crystal & symmetry & theory & remark & result \\
\hline
C18H14F6N2 & P21/c & r²SCAN+rVV10 & - & unit cell volume 779.2 Å³; number of atoms in the cell 80 \\
Hf3Sc2Zn & P4/mmm & PBEsol & - & unit cell volume 123.1 Å³; number of formula units Z 1; volume per atom 20.52 Å³ \\
lithium beryllium phosphate & I-4 & r2SCAN & - & unit cell volume 138.0 Å³; number of atoms in the cell 14 \\
CoMoNb2 & Fm-3m & r2SCAN & - & unit cell volume 251.3 Å³; number of formula units Z 4; volume per atom 15.70 Å³ \\
NbW2 & I4/mmm & rev-vdW-DF2 & - & unit cell volume (Z = 2) 99.40 Å³ \\
Sn3SiO8 & C2/m & rigid-ion Morse (force field) & - & unit cell volume 263.8 Å³; number of formula units Z 2 \\
lithium barium phosphate & P63 & PBE & - & unit cell volume 203.0 Å³; number of atoms in the cell 14 \\
Nb2AlSiGe & Imm2 & PBEsol & - & unit cell volume 156.8 Å³; number of atoms in the cell 10 \\
Bi2GePbTe5 & P1 & PBEsol & - & unit cell volume 593.9 Å³; number of formula units Z 2 \\
K2Pd3S4 & Fddd & r2SCAN & - & unit cell volume 1691 Å³; number of atoms in the cell 72 \\
scheelite calcium tungsten oxide & - & r2SCAN & - & unit cell volume 311.8 Å³; number of atoms in the cell 24 \\
AlNi2P & P21/c & r2SCAN & - & unit cell volume (Z = 4) 195.2 Å³; volume per atom 12.20 Å³ \\
CdHg2Se5Zn2 & I-4m2 & PET-OMAD-S (machine-learned potential) & - & unit cell volume 518.6 Å³; number of formula units Z 2 \\
scandium tellurate & P321 & HSE06 & - & unit cell volume 318.3 Å³; number of formula units Z 3 \\
KNaPtC2 & P63mc & r2SCAN & - & unit cell volume (Z = 2) 211.1 Å³ \\
ScMnGe & Pnma & HISS & not the ground state & unit cell volume 219.7 Å³; number of atoms in the cell 12; volume per atom 18.31 Å³ \\
Cs2PaF7 & C2/c & r2SCAN & - & unit cell volume 738.0 Å³; number of formula units Z 4 \\
MgRu3Sb3 & P2/m & r²SCAN+rVV10 & - & unit cell volume (70 atoms) 1268 Å³ \\
As3Nd2Th & Immm & r²SCAN+rVV10 & - & unit cell volume 324.5 Å³; number of atoms in the cell 12; volume per atom 27.04 Å³ \\
SZr3 & I-4 & r2SCAN & - & unit cell volume (32 atoms) 623.6 Å³ \\
Li2VF4 & Cmmm & r²SCAN+U & - & unit cell volume (Z = 2) 149.0 Å³ \\
MgPtIn & I4mm & r2SCAN & - & unit cell volume (Z = 2) 107.4 Å³ \\
AgCl7Cs2 & I4/mmm & LDA & - & unit cell volume (20 atoms) 542.0 Å³ \\
AlCu3Zr2 & Fmmm & PBEsol & - & unit cell volume (Z = 8) 734.9 Å³ \\